First-principles data

crystal; space group; case; functional; remark; result
Ba2CaPd3O6; Fmmm; Sm on Ca's site; r2SCAN with HSE06 band edges; further charges may be stable; zero phonon line (hole capture at charge 0) 1.97 eV
zinc-blende AlSb; -; Eu_Al; r2SCAN+rVV10 with HSE06 band edges; -; "zero phonon line (electron capture at charge 0) 1.08 eV; relaxation energy (electron capture at charge 0) 0.08 eV; emission peak if radiative (electron capture at charge 0) 1.00 eV; emission width at 300 K (electron capture at charge 0) 0.15 eV"
Mg3N2; Ia-3; V on Mg's site; r2SCAN with HSE06 band edges; further charges may be stable; "zero phonon line (hole capture at charge +2) 1.41 eV; relaxation energy (hole capture at charge +2) 0.78 eV; mean phonon energy (hole capture at charge +2) 70 meV; lower bound on the Huang Rhys factor (hole capture at charge +2) 11.1; emission peak if radiative (hole capture at charge +2) 0.63 eV"
orthorhombic BiSbSe3; Pnma, No. 62; Se_Sb; r2SCAN+rVV10 with HSE06 band edges; -; "zero phonon line (hole capture at charge 0) 0.73 eV; relaxation energy (hole capture at charge 0) 0.35 eV; mean phonon energy (hole capture at charge 0) 9 meV; lower bound on the Huang Rhys factor (hole capture at charge 0) 39.3; classical barrier to nonradiative capture (hole capture at charge 0) 0.10 eV; emission peak if radiative (hole capture at charge 0) 0.38 eV"
BiTeO4; C2; O vacancy, site 4c at 0.1 0.3 0.36; r2SCAN with HSE06 band edges; further charges may be stable; "zero phonon line (electron capture at charge +2) 1.98 eV; relaxation energy (electron capture at charge +2) 1.40 eV; mean phonon energy (electron capture at charge +2) 47 meV; lower bound on the Huang Rhys factor (electron capture at charge +2) 29.5; classical barrier to nonradiative capture (electron capture at charge +2) 0.06 eV"
2H-WSe2; P63/mmc; interstitial Mo; r2SCAN+rVV10 with HSE06 band edges; further charges may be stable; "zero phonon line (hole capture at charge +1) 0.80 eV; mean phonon energy (hole capture at charge +1) 21 meV"
beta-SrCN2; -; Na_Sr; r2SCAN with HSE06 band edges; further charges may be stable; "zero phonon line (electron capture at charge 0) 3.27 eV; relaxation energy (electron capture at charge 0) 0.81 eV; mean phonon energy (electron capture at charge 0) 49 meV; lower bound on the Huang Rhys factor (electron capture at charge 0) 16.7; classical barrier to nonradiative capture (electron capture at charge 0) 1.87 eV; emission peak if radiative (electron capture at charge 0) 2.46 eV"
ZnInGaO4; R3m; Bi on Ga's site; HSE06; further charges may be stable; "zero phonon line (electron capture at charge +1) 1.57 eV; relaxation energy (electron capture at charge +1) 0.80 eV; mean phonon energy (electron capture at charge +1) 72 meV; lower bound on the Huang Rhys factor (electron capture at charge +1) 11.2; classical barrier to nonradiative capture (electron capture at charge +1) 0.19 eV; emission peak if radiative (electron capture at charge +1) 0.78 eV"
trigonal SiC; P3m1, No. 156; Al_C, Wyckoff 1c, x = 2/3, y = 1/3, z = 0.95; r2SCAN with HSE06 band edges; -; "zero phonon line (hole capture at charge -1) 2.00 eV; relaxation energy (hole capture at charge -1) 0.37 eV; mean phonon energy (hole capture at charge -1) 78 meV; emission peak if radiative (hole capture at charge -1) 1.63 eV"
orthorhombic Mg4Se3S; Pmn2_1, No. 31; N_Se, 4b (0.25, 0.33, 0.12); r2SCAN+rVV10 with HSE06 band edges; -; "zero phonon line (electron capture at charge 0) 3.05 eV; relaxation energy (electron capture at charge 0) 2.53 eV"
Tl3SbS3; R3m; S vacancy; r2SCAN+rVV10 with HSE06 band edges; further charges may be stable; "zero phonon line (hole capture at charge 0) 1.01 eV; relaxation energy (hole capture at charge 0) 0.34 eV; mean phonon energy (hole capture at charge 0) 20 meV; lower bound on the Huang Rhys factor (hole capture at charge 0) 17.1; classical barrier to nonradiative capture (hole capture at charge 0) 0.33 eV; emission peak if radiative (hole capture at charge 0) 0.67 eV"
monoclinic SnGeS3; P2_1/c, No. 14; Ge_i; r2SCAN+rVV10 with HSE06 band edges; further charges may be stable; "zero phonon line (electron capture at charge +1) 1.21 eV; relaxation energy (electron capture at charge +1) 0.71 eV; emission peak if radiative (electron capture at charge +1) 0.50 eV; emission width at 300 K (electron capture at charge +1) 0.46 eV"
monoclinic ScYO2Se; P2_1/m, No. 11; O_Se; r2SCAN with HSE06 band edges; -; "zero phonon line (hole capture at charge -1) 2.83 eV; relaxation energy (hole capture at charge -1) 0.65 eV; mean phonon energy (hole capture at charge -1) 45 meV; lower bound on the Huang Rhys factor (hole capture at charge -1) 14.4; classical barrier to nonradiative capture (hole capture at charge -1) 1.85 eV; emission peak if radiative (hole capture at charge -1) 2.19 eV"
MoSeS; P-3m1; Se vacancy; r2SCAN+rVV10 with HSE06 band edges; -; "zero phonon line (hole capture at charge -1) 0.78 eV; relaxation energy (hole capture at charge -1) 0.08 eV; emission peak if radiative (hole capture at charge -1) 0.70 eV; emission width at 300 K (hole capture at charge -1) 0.15 eV"
orthorhombic ScAsS3; Pnma, No. 62; Se_As; r2SCAN+rVV10 with HSE06 band edges; -; "zero phonon line (electron capture at charge +1) 1.00 eV; relaxation energy (electron capture at charge +1) 0.76 eV; mean phonon energy (electron capture at charge +1) 20 meV; lower bound on the Huang Rhys factor (electron capture at charge +1) 37.3; classical barrier to nonradiative capture (electron capture at charge +1) 0.02 eV"
orthorhombic AlInN2; Pna2_1, No. 33; v_N, position 4a, x/a = 0.1, y/b = 0.15, z/c = 0.41; r2SCAN with HSE06 band edges; -; "zero phonon line (electron capture at charge +2) 2.10 eV; relaxation energy (electron capture at charge +2) 0.76 eV; mean phonon energy (electron capture at charge +2) 39 meV; lower bound on the Huang Rhys factor (electron capture at charge +2) 19.6; classical barrier to nonradiative capture (electron capture at charge +2) 0.58 eV; emission peak if radiative (electron capture at charge +2) 1.33 eV"
Ba4O3; P-43m; F on O's site; r2SCAN+rVV10 with HSE06 band edges; -; "zero phonon line (electron capture at charge +1) 0.25 eV; relaxation energy (electron capture at charge +1) 0.25 eV; mean phonon energy (electron capture at charge +1) 16 meV; lower bound on the Huang Rhys factor (electron capture at charge +1) 15.3; classical barrier to nonradiative capture (electron capture at charge +1) 0.00 eV"
orthorhombic LiSi2N3; Cmc2_1, No. 36; Si_N, position 4a, x/a = 0, y/b = 0.23, z/c = 0.57; r2SCAN with HSE06 band edges; further charges may be stable; "zero phonon line (hole capture at charge -1) 3.51 eV; relaxation energy (hole capture at charge -1) 0.62 eV; mean phonon energy (hole capture at charge -1) 88 meV; lower bound on the Huang Rhys factor (hole capture at charge -1) 7.0; classical barrier to nonradiative capture (hole capture at charge -1) 3.37 eV; emission peak if radiative (hole capture at charge -1) 2.89 eV"
cubic Mg6GeO8; Fm-3m, No. 225; Cl_O, Wyckoff 24e, x = 0.23, y = 0, z = 0; r2SCAN with HSE06 band edges; further charges may be stable; "zero phonon line (hole capture at charge -1) 5.10 eV; relaxation energy (hole capture at charge -1) 1.53 eV; mean phonon energy (hole capture at charge -1) 58 meV; lower bound on the Huang Rhys factor (hole capture at charge -1) 26.5; classical barrier to nonradiative capture (hole capture at charge -1) 2.09 eV; emission peak if radiative (hole capture at charge -1) 3.58 eV"
cubic CdSe; F-43m, No. 216; Se_i; r2SCAN+rVV10 with HSE06 band edges; -; "zero phonon line (electron capture at charge +1) 1.12 eV; relaxation energy (electron capture at charge +1) 0.25 eV; emission peak if radiative (electron capture at charge +1) 0.86 eV; emission width at 300 K (electron capture at charge +1) 0.27 eV"
orthorhombic BiSrO2Br; Cmcm, No. 63; v_Br; r2SCAN with HSE06 band edges; further charges may be stable; "zero phonon line (hole capture at charge 0) 3.20 eV; relaxation energy (hole capture at charge 0) 0.49 eV; mean phonon energy (hole capture at charge 0) 40 meV; lower bound on the Huang Rhys factor (hole capture at charge 0) 12.4; classical barrier to nonradiative capture (hole capture at charge 0) 3.73 eV; emission peak if radiative (hole capture at charge 0) 2.71 eV"
Mg3(BO3)2; Pnnm; C on O's site, site 4g at 0.25 0.68 0; r2SCAN with HSE06 band edges; further charges may be stable; "zero phonon line (electron capture at charge 0) 4.20 eV; relaxation energy (electron capture at charge 0) 1.17 eV; mean phonon energy (electron capture at charge 0) 93 meV; lower bound on the Huang Rhys factor (electron capture at charge 0) 12.6; emission peak if radiative (electron capture at charge 0) 3.03 eV"
tetragonal Pd2La2O5; P4_2/m, No. 84; La_Pd; r2SCAN with HSE06 band edges; further charges may be stable; "zero phonon line (hole capture at charge 0) 2.08 eV; relaxation energy (hole capture at charge 0) 1.17 eV; emission peak if radiative (hole capture at charge 0) 0.92 eV; emission width at 300 K (hole capture at charge 0) 0.59 eV"
tetragonal BiMgBaF; P4/nmm, No. 129; v_F; r2SCAN+rVV10 with HSE06 band edges; -; "zero phonon line (hole capture at charge 0) 1.01 eV; relaxation energy (hole capture at charge 0) 0.32 eV; mean phonon energy (hole capture at charge 0) 17 meV; lower bound on the Huang Rhys factor (hole capture at charge 0) 18.4; classical barrier to nonradiative capture (hole capture at charge 0) 0.38 eV; emission peak if radiative (hole capture at charge 0) 0.69 eV"